Simulation summary

* Mg2CdSeS2 (Cmc21), holes: r²SCAN+SOC absolute Seebeck coefficient S(T = 600 K) at doping level N = 1e+18 cm⁻³ 728 uV/K, absolute Seebeck coefficient S(T = 600 K) at doping level N = 1e+19 cm⁻³ 530 uV/K, absolute Seebeck coefficient S(T = 600 K) at doping level N = 1e+20 cm⁻³ 335 uV/K, absolute Seebeck coefficient S(T = 600 K) at doping level N = 1e+21 cm⁻³ 162 uV/K
* tetragonal K4InBr4Cl (I4/m, no. 87): r²SCAN+rVV10 potassium 3p occupation number per atom 6.0, barycentre of the filled part of the K 3p band referenced to the valence band edge Ev -13.02 eV, indium 5s occupation number per atom 1.9, barycentre of the filled part of the In 5s band referenced to the valence band edge Ev -2.41 eV, indium 5p occupation number per atom 0.8, bromine 4p occupation number per atom 5.7
* trigonal NbGaN2 (P3m1, no. 156): PBEsol density ρ 6.404 g/cm^3, ⟨dNN⟩ 1.982 Å, a 3.173 Å, length of lattice vector c 5.669 Å, mean bond length between the Ga site and its 4 nearest neighbours 1.951 Å
* monoclinic Sb2AsS2 (C2/m, no. 12): r²SCAN+rVV10 electric field gradient (EFG) Vzz at arsenic nuclei -9.52 ×10²¹ V/m², arsenic electric field gradient (EFG) asymmetry parameter 0.82, unsigned quadrupole coupling constant (QCC) of As 71.6 MHz, highest NQR transition frequency for As 39.6 MHz
* monoclinic Ca3Ge2P4 (P2_1/c, no. 14): r2SCAN formation energy -0.94 eV atom⁻¹
* trigonal GaAl2P3(10-10) surface (P31m, no. 157), thickness t = 17.3 Å: optB88-vdW (remark: doubtful: it includes the strain energy of another functional's geometry) specific surface energy 0.95 J m-2
* monoclinic Pt3TeS2Se3 (Cm, no. 8), atomically thin sheet, number of layers: 2: rVV10 cleavage energy 0.53 J m-2
* orthorhombic Pd5Ag3 (Cmmm, no. 65), +0.8% [010] uniaxial strain: rMS-RPBEl atomic volume 15.7 Å³/atom
* monoclinic ordered Sn0.5Ge0.5Se (Pm, no. 6), +1.5% [010] uniaxial strain, lateral dimensions fixed: SCAN calculated direct gap Eg,dir 1.114 eV
* hexagonal V2N: r2SCAN temperature coefficient of resistance (TCR) at 300 K 0.41 % per K, ρ(77 K) 3.3 μΩ-cm, 8 nm wire resistivity at 300 K along the best of three axes 40 μΩ-cm, current-weighted carrier mean free path ℓ (300 K) 3.7 nm, Drude scattering time τ at 300 K 11 fs, κel at 300 K from the Wiedemann–Franz relation 20 W/m-K
* monoclinic ordered In0.25Ga0.75N (Cm, no. 8), N_{i}: r²SCAN with HSE06 band edges E_CBM - E(+2/+1) 1.87 eV, E(+1/0) - E_VBM 1.75 eV, donor ionization energy (+1/0) 0.44 eV
* monoclinic Sc5NbC4 (C2/m, no. 12): r2SCAN colour parameter L* 72, a* 2, yellowness (b*) 13, CIE 1976 a,b chroma 13
* orthorhombic CaSc2Pd4Ge4 (Immm, no. 71): r2SCAN 44 component of the elastic stiffness tensor in Voigt notation 58.0 GPa, 55 component of the elastic stiffness tensor in Voigt notation 58.0 GPa, 66 component of the elastic stiffness tensor in Voigt notation 70.1 GPa
* half-Heusler TbPtSb, Te_{Sb}, in the growth limit that most favours this defect: r²SCAN with HSE06 band edges (remark: further charges may be stable) energy of formation for net charge +1 with the electron chemical potential at the VBM 0.27 eV, energy of formation for net charge 0 with the electron chemical potential at the VBM 1.08 eV
* cubic YCu3O4 (Pm-3n, no. 223): r2SCAN formation energy -1.62 eV atom⁻¹
* orthorhombic C7H10S2 (Fdd2, no. 43): r²SCAN+rVV10 shifted to the HSE06 gap long-wavelength index of refraction 1.75, optical dielectric constant 3.05, n at 589 nm 1.77, long-wavelength Δn 0.058, birefringence (λ = 589 nm) 0.061, constringence 48